{"compound": "CsScCl4", "space_group": "Pbcn, #60", "method": "r²SCAN+rVV10 shifted to the HSE06 gap", "direct absorption edge (α = 1 μm⁻¹) [eV]": 5.71, "theoretical offset of the absorption onset above the band gap [eV]": 0.10, "direct absorption edge (α = 10 μm⁻¹) [eV]": 5.79, "α_direct at λ = 589 nm [per μm]": 0.00, "ideal solar cell efficiency for a 0.5 μm thick absorber with direct absorption only [%]": 0.0}
{"compound": "Ge", "space_group": "P-3m1, #164", "system": "substitutional Ti atom, 1 in 36", "method": "r²SCAN", "remark": "doubtful", "ΔE_sub [eV]": 1.2}
{"compound": "Cs2RbLaCl6", "space_group": "C2/m, #12", "method": "r²SCAN+rVV10", "unsigned quadrupole coupling constant (QCC) of Rb [MHz]": 9.94, "Rb NQR frequency ν_NQR (highest line) [MHz]": 5.15, "zz component of the La electric-field-gradient tensor in its principal axis system [×10²¹ V/m²]": -2.02, "La quadrupolar asymmetry parameter ηQ": 0.09, "unsigned quadrupole coupling constant (QCC) of La [MHz]": 10.1, "La NQR frequency ν_NQR (highest line) [MHz]": 2.15}
{"compound": "Sc2IrPd3Si4", "space_group": "P-4m2, #115", "method": "r²SCAN", "plasma frequency ωp [eV]": 4.42, "rms Fermi velocity ⟨v_F²⟩^(1/2) [×10⁵ m/s]": 5.65, "ρ0 × λ [×10⁻¹⁶ Ω m²]": 14.9, "smallest principal plasma frequency [eV]": 4.36, "largest principal plasma frequency [eV]": 4.54, "ρλ along the most favorable axis [×10⁻¹⁶ Ω m²]": 14.7}
{"compound": "Ca2Pd4CuGa3", "space_group": "P-4m2", "method": "r²SCAN", "plasma frequency ωp [eV]": 4.66, "rms Fermi velocity ⟨v_F²⟩^(1/2) [×10⁵ m/s]": 6.50, "ρ0 × λ [×10⁻¹⁶ Ω m²]": 15.3, "smallest principal plasma frequency [eV]": 4.64, "largest principal plasma frequency [eV]": 4.70, "ρλ along the most favorable axis [×10⁻¹⁶ Ω m²]": 14.7}
{"compound": "MgInCrS4", "space_group": "Imma, #74", "method": "r²SCAN and PBEsol+U", "highest polar longitudinal optical phonon frequency [cm⁻¹]": 398}
{"compound": "Ca2Fe2(CO3)5", "space_group": "P1, #1", "method": "r²SCAN", "E_form [eV atom⁻¹]": -1.9}
{"compound": "Gd2O2(CN2)", "space_group": "P63/mmc, #194", "method": "HSE06", "theoretical minimum direct energy gap [eV]": 5.09}
{"compound": "Ba2SrGa2Sn2", "space_group": "Immm", "method": "r²SCAN", "Ba 5p electron count per atom (filled states)": 6.0, "occupied Ba 5p band center relative to the Fermi level [eV]": -14.26, "Ga 4s electron count per atom (filled states)": 1.2, "occupied Ga 4s band center relative to the Fermi level [eV]": -6.75, "Ga 4p electron count per atom (filled states)": 2.6, "occupied Ga 4p band center relative to the Fermi level [eV]": -2.71}
{"compound": "Ba2Pd5P4", "space_group": "Fmmm, #69", "method": "r²SCAN", "zz component of the Ba electric-field-gradient tensor in its principal axis system [×10²¹ V/m²]": 9.96, "Ba quadrupolar asymmetry parameter ηQ": 0.55, "unsigned quadrupole coupling constant (QCC) of Ba [MHz]": 56.8, "Ba NQR frequency ν_NQR (highest line) [MHz]": 29.8, "zz component of the P electric-field-gradient tensor in its principal axis system [×10²¹ V/m²]": 1.57, "P quadrupolar asymmetry parameter ηQ": 0.45}
{"compound": "NH4CdCl3", "space_group": "Pnma, #62", "method": "r²SCAN+rVV10", "electron density-of-states effective mass [mₑ]": 0.42, "conduction band effective density of states Nc at 300 K [cm⁻³]": 6.8e+18, "energy separation to the next conduction band [eV]": 0.54, "hole effective mass [mₑ]": 4.2, "mh* (DOS) [mₑ]": 11, "NV (300 K) [cm⁻³]": 9.4e+20}
{"compound": "In2SbBi", "space_group": "P-4m2", "method": "TASK", "theoretical Eg [eV]": 0.0}
{"compound": "ScHf5Si4", "space_group": "P4/m, #83", "system": "neutral Hf vacancy defect (6-fold site), 40-atom cell", "method": "PBEsol", "average DOS within approximately ±0.4 eV of the Fermi level [states/eV per atom]": 0.706}
{"compound": "Na4SrGe2Se6", "space_group": "C2, #5", "method": "HSE06", "theoretical Eg [eV]": 3.1}
{"compound": "Sr4Pd3Ga", "space_group": "Pmm2, #25", "method": "r²SCAN", "color coordinate L*": 77, "CIELAB a* (+ red, − green)": -1, "CIE 1976 b* coordinate": 10, "metric chroma C*ab": 10}
{"compound": "La3Au2Sn4", "space_group": "C2/m", "method": "r²SCAN", "density of states at the Fermi level [per eV per atom]": 0.62}
{"compound": "Pm-3m TiIr3(100) on Fm-3m CaS(100)", "method": "r²SCAN+rVV10", "remark": "this method failed a lab check: work of separation", "work of separation W_sep [J/m^2]": 1.79}
{"compound": "MnReIr8", "space_group": "P4/m, #83", "system": "spins 120° spiral", "method": "BLYP", "largest on-site spin moment [Bohr magnetons]": 3.081}
{"compound": "Si2(CN2)N2", "space_group": "Aea2", "system": "interstitial Si, in equilibrium with the phases into which the crystal would decompose", "method": "r²SCAN with HSE06 band edges", "remark": "further charges may be stable", "formation energy at the VBM for charge state +4 [eV]": 1.28, "formation energy at the VBM for charge state +3 [eV]": 1.64, "formation energy at the VBM for charge state +2 [eV]": 1.95, "formation energy at the VBM for charge state +1 [eV]": 4.37, "formation energy at the VBM for charge state 0 [eV]": 6.60, "formation energy at the VBM for charge state -1 [eV]": 9.85}
{"compound": "CaSc4In5", "space_group": "P4/mmm, #123", "method": "r²SCAN", "zz component of the Ca electric-field-gradient tensor in its principal axis system [×10²¹ V/m²]": -0.55, "Ca quadrupolar asymmetry parameter ηQ": 0.00, "unsigned quadrupole coupling constant (QCC) of Ca [MHz]": 0.539, "Ca NQR frequency ν_NQR (highest line) [MHz]": 0.115}
{"compound": "Al2Te2IBr", "space_group": "Cm", "method": "r²SCAN+rVV10", "energy above hull (E_hull) [meV atom⁻¹]": 19, "cohesive energy per atom [eV atom⁻¹]": 3.31, "mass per unit volume [g/cm³]": 4.01, "spin-orbit-corrected formation energy per atom [eV atom⁻¹]": -0.729}
{"compound": "low-temperature monoclinic BiPO4", "system": "Li at an interstitial site", "method": "r²SCAN with HSE06 band edges", "remark": "further charges may be stable", "no-phonon line energy for hole trapping by the defect in charge state 0 [eV]": 4.60, "Franck–Condon relaxation energy on hole trapping by the 0 charge state [eV]": 1.45, "mean phonon energy ħω for hole capture at q = 0 [meV]": 50, "lower bound on the Huang–Rhys factor S for hole capture in charge state 0": 29.1, "classical hole capture barrier (q = 0) [eV]": 1.73, "PL peak position for radiative hole capture by the 0 charge state [eV]": 3.16}
{"compound": "YZr2", "space_group": "Cmcm, #63", "method": "r²SCAN", "density of states at the Fermi level [per eV per atom]": 1.09}
{"compound": "SbSe2", "space_group": "C2/m, #12", "system": "Se-site P, site 4i at 0.39 0 0.93, in the growth that favours it most", "method": "r²SCAN+rVV10 with HSE06 band edges", "formation energy with the Fermi level at midgap [eV]": 1.09}
{"compound": "ScFeCoP2", "space_group": "I-4m2, #119", "method": "r²SCAN", "Sc 3d PDOS at EF (states/eV/Sc atom)": 0.54, "Fe 3d PDOS at EF (states/eV/Fe atom)": 0.81, "Co 3d PDOS at EF (states/eV/Co atom)": 0.47, "P 3p PDOS at EF (states/eV/P atom)": 0.12}
{"compound": "Na3Pa2NbN6", "space_group": "C2/m, #12", "method": "r²SCAN", "hole effective mass along a [mₑ]": 0.91, "hole effective mass along the b axis [mₑ]": 1.3, "hole effective mass perpendicular to the ab plane [mₑ]": 5.3}
{"compound": "HgTi2O5", "space_group": "P-1", "method": "r²SCANh", "ion-clamped dielectric constant": 5.01, "frequency of the lowest Γ-point optical mode [cm⁻¹]": 40, "highest zone-centre phonon wavenumber with the longitudinal-optical (LO) correction [cm⁻¹]": 994}
{"compound": "η-Zr3V3N", "method": "r²SCAN", "Zr 4d electron count per atom (filled states)": 2.9, "occupied Zr 4d band center relative to the Fermi level [eV]": -1.78, "V 3d electron count per atom (filled states)": 3.9, "occupied V 3d band center relative to the Fermi level [eV]": -1.32, "N 2p electron count per atom (filled states)": 4.1, "occupied N 2p band center relative to the Fermi level [eV]": -4.51}
{"compound": "YNbSi", "space_group": "P4/nmm, #129", "method": "PET-OMat-S (machine-learned potential)", "C11 [GPa]": 107.1, "C12 [GPa]": 111.9, "C13 [GPa]": 64.89, "C33 [GPa]": 160.1, "C44 [GPa]": 56.30}
{"compound": "Sc16PoTe8S15", "space_group": "Cmm2, #35", "method": "HSE06", "theoretical electronic band gap Eg with SOC included [eV]": 1.36, "mass per unit volume [g/cm³]": 3.97, "energy above the convex hull of competing phases [meV atom⁻¹]": 42}
{"compound": "Zn3MnS4", "space_group": "Pmn21, #31", "method": "r²SCAN shifted to the HSE06 gap", "refractive index in the long-wavelength limit": 2.25, "ion-clamped dielectric constant": 5.08, "index of refraction n for 589 nm light": 2.35, "double refraction at long wavelengths": 0.036, "birefringence (λ = 589 nm)": 0.038, "V-number": 17}
{"compound": "Ag2NiF6", "space_group": "P42/mnm, #136", "system": "(1 0 3) surface", "method": "r²SCAN", "vacuum work function [eV]": 7.1}